First-principles data

Formula  Symmetry  System  Functional  Remark  Result
La3Ni2Ir7  R-3m  -  r2SCAN meta-GGA  -  colour CIELAB (L*) 84; colour CIELAB (a*) 1; colour CIELAB (b*) 6; colour CIELAB (C*) 6
BaZn3ScGaO7  P63mc  -  r2SCAN meta-GGA  -  elastic constant (C11) 199 GPa; elastic constant (C12) 134 GPa; elastic constant (C13) 90.7 GPa; elastic constant (C33) 219 GPa; elastic constant (C44) 45.7 GPa
BaCuAs2 (151) surface  Cmcm, orthorhombic  -  r²SCAN+rVV10  -  surface energy 0.7 J/m2
MgZn3Se4  P-43m, cubic  -  GW (G₀W₀@r²SCAN)  -  computed band gap 3.1 eV
Sc2HfZr3Zn6  I4mm  -1% biaxial strain in the (001) plane  DFT (PBEsol)  -  volume 18 Å³/atom
InGa3N4  P3m1, trigonal  300 K  r2SCAN meta-GGA  -  median free path (heat carriers) 170 nm; median speed (heat carriers) 3.4 km/s; median lifetime (heat carriers) 51 ps
Cu4AgSn  F-43m, cubic  -  r2SCAN meta-GGA  -  field gradient Vzz (Cu) -6.46 ×10²¹ V/m²; field gradient's asymmetry (Cu) 0.00; quadrupole coupling size (Cu) 34.4 MHz; highest NQR line (Cu) 17.2 MHz; field gradient Vzz (Ag) 0.00 ×10²¹ V/m²; field gradient Vzz (Sn) 0.00 ×10²¹ V/m²
Ba4RhO  Cmcm, orthorhombic  -  r2SCAN meta-GGA  -  field gradient Vzz (Rh) -5.09 ×10²¹ V/m²; field gradient's asymmetry (Rh) 0.68; field gradient Vzz (O) -1.17 ×10²¹ V/m²; field gradient's asymmetry (O) 0.14; quadrupole coupling size (O) 0.725 MHz; highest NQR line (O) 0.217 MHz
NbMn4Zn  F-43m, cubic  -  r2SCAN meta-GGA  -  unscreened plasma energy of free electrons 2.43 eV; lowest plasmon 16.20 eV; plasmonic quality −ε1/ε2 at 633 nm 0.16; sunlight absorbed by an opaque piece 37 %; daylight through a 10 nm film 15 %; mean interband ε2 from 800 to 2500 nm 55
Cs3BAs2  C2/c, monoclinic  n-type carriers  r²SCAN + SOC  -  highest power factor over relaxation time (300 K) 10 ×10¹⁰ W/(m K² s); highest power factor over relaxation time (600 K) 25 ×10¹⁰ W/(m K² s); highest power factor over relaxation time (900 K) 33 ×10¹⁰ W/(m K² s)
C13H12S2  P21212  -  r²SCAN+rVV10  -  field gradient Vzz (S) -23.4 ×10²¹ V/m²; field gradient's asymmetry (S) 0.75; quadrupole coupling size (S) 39.3 MHz; highest NQR line (S) 21.4 MHz
Hg3S2Se  R3m, rhombohedral  -  DFT (PBEsol)  -  shear modulus (Hill average) 14.97 GPa; Young's modulus (Hill average) 41.27 GPa; elastic constant C11 77.99 GPa; elastic constant C12 49.54 GPa; elastic constant C13 41.08 GPa; elastic constant C33 89.40 GPa
MnRh5B2  Immm, orthorhombic  -  r2SCAN meta-GGA  -  field gradient Vzz (Mn) 1.53 ×10²¹ V/m²; field gradient's asymmetry (Mn) 0.59; quadrupole coupling size (Mn) 12.2 MHz; highest NQR line (Mn) 3.46 MHz; field gradient Vzz (B) -0.41 ×10²¹ V/m²; field gradient's asymmetry (B) 0.22
Sc4PdPt3  R-3m  -  MACE-MPA-0 (machine-learned potential)  without LO-TO splitting  highest zone-center phonon 217 cm-1
Pr2Ta3O8Se2  Pnnm, orthorhombic  -  HSE06 hybrid DFT  4f levels left out  computed least direct gap 2.02 eV; computed band gap with spin-orbit coupling 1.96 eV; computed least direct gap with spin-orbit coupling 1.98 eV
Ce2Mg17Ru4  I-42m  -  r2SCAN meta-GGA  -  states at the Fermi level 0.44 per eV per atom